Calculated properties

r2SCAN predicts that Ca2Ni4Ge3As [P4mm, no. 99] has an interband ε2 (3 eV) of 11 and an interband ε2 (5 eV) of 6.8. r2SCAN gives Mg6NiRh2 [P4_2/mnm, no. 136] an interband ε2 (3 eV) of 11 and an interband ε2 (5 eV) of 4.3. r2SCAN gives HfFe3B2 [P6/mmm, no. 191] an interband ε2 (3 eV) of 14 and an interband ε2 (5 eV) of 8.7. r2SCAN gives LaCu3Ga2 [Cmmm, no. 65] an interband ε2 (3 eV) of 11 and an interband ε2 (5 eV) of 9.7. r2SCAN predicts that RhGeO4 [I4_1md, no. 109] has an interband ε2 (3 eV) of 2.7 and an interband ε2 (5 eV) of 6.7. r2SCAN gives Nb4GaC2N [P-6m2] an interband ε2 (0.5 eV) of 61, an interband ε2 (0.75 eV) of 43, an interband ε2 (1 eV) of 21, an interband ε2 (1.25 eV) of 19, an interband ε2 (1.5 eV) of 15 and an interband ε2 (2 eV) of 20. r2SCAN gives CuPtAsS2 [Cmc21] an interband ε2 (0.5 eV) of 0.31, an interband ε2 (0.75 eV) of 6.5, an interband ε2 (1 eV) of 15, an interband ε2 (1.25 eV) of 17, an interband ε2 (1.5 eV) of 16 and an interband ε2 (2 eV) of 15. r2SCAN predicts that MnNi2 [Cmcm, no. 63] has an interband ε2 (0.5 eV) of 31, an interband ε2 (0.75 eV) of 25, an interband ε2 (1 eV) of 27, an interband ε2 (1.25 eV) of 26, an interband ε2 (1.5 eV) of 24 and an interband ε2 (2 eV) of 21. r2SCAN gives Sc3PdGa3Si2 [P-62m, no. 189] an interband ε2 (0.5 eV) of 38, an interband ε2 (0.75 eV) of 22, an interband ε2 (1 eV) of 24, an interband ε2 (1.25 eV) of 23, an interband ε2 (1.5 eV) of 22 and an interband ε2 (2 eV) of 24. r2SCAN predicts that Ba2Zn4Ga3Si [P-4m2] has an interband ε2 (3 eV) of 15 and an interband ε2 (5 eV) of 5.7. r2SCAN predicts that LaCu2Ga2 [P4/nmm, no. 129] has an interband ε2 (0.5 eV) of 71, an interband ε2 (0.75 eV) of 41, an interband ε2 (1 eV) of 30, an interband ε2 (1.25 eV) of 24, an interband ε2 (1.5 eV) of 18 and an interband ε2 (2 eV) of 12. r2SCAN gives SrRuAgP [P4/nmm, no. 129] an interband ε2 (0.5 eV) of 27, an interband ε2 (0.75 eV) of 27, an interband ε2 (1 eV) of 19, an interband ε2 (1.25 eV) of 16, an interband ε2 (1.5 eV) of 12 and an interband ε2 (2 eV) of 12. r2SCAN gives Pd7GaAs2Te2 [I4/mmm, no. 139] an interband ε2 (3 eV) of 9.3 and an interband ε2 (5 eV) of 5.0. r2SCAN+rVV10 gives Ba4In6Bi7 [Im-3m, no. 229] an interband ε2 (0.5 eV) of 80, an interband ε2 (0.75 eV) of 69, an interband ε2 (1 eV) of 50, an interband ε2 (1.25 eV) of 37, an interband ε2 (1.5 eV) of 28 and an interband ε2 (2 eV) of 22. r2SCAN gives Hf4C2BiP [P-6m2, no. 187] an interband ε2 (3 eV) of 9.0 and an interband ε2 (5 eV) of 11. r2SCAN gives LaPtAl2Si [I4mm, no. 107] an interband ε2 (0.5 eV) of 20, an interband ε2 (0.75 eV) of 29, an interband ε2 (1 eV) of 35, an interband ε2 (1.25 eV) of 33, an interband ε2 (1.5 eV) of 23 and an interband ε2 (2 eV) of 22.